First-principles data

- Mn3I7Br (P3m1, No. 156): DFT-HSE06 calculated gap of one spin 3.36 eV
- Cs4Tl2O (R-3m): DFT-HSE06 calculated gap of one spin 0.67 eV
- TaAl3LaSr3O12 (Cmmm, No. 65): DFT-HSE06 calculated gap of one spin 5.31 eV
- AlMn3O6 (C2/m, No. 12): DFT-HSE06 calculated gap of one spin 2.79 eV
- Rh4Co3O12 (Im-3, No. 204): DFT-HSE06 calculated gap of one spin 2.06 eV
- RbMn5Se8 (C2/m): DFT-HSE06 calculated gap of one spin 2.20 eV
- Cu5LiF12 (Cmmm, No. 65): DFT-HSE06 calculated gap of one spin 7.12 eV
- NiBO3 (R-3c, No. 167): DFT-HSE06 calculated gap of one spin 4.35 eV
- SrCuMn2Se4 (Cmcm): DFT-HSE06 calculated gap of one spin 2.04 eV
- NiBa2O4 (I4/mmm, No. 139): DFT-HSE06 calculated gap of one spin 2.85 eV
- CrAgNaBr6 (P312, No. 149): DFT-HSE06 calculated gap of one spin 4.19 eV
- ZrAg6F12 (R-3, No. 148): DFT-HSE06 calculated gap of one spin 3.83 eV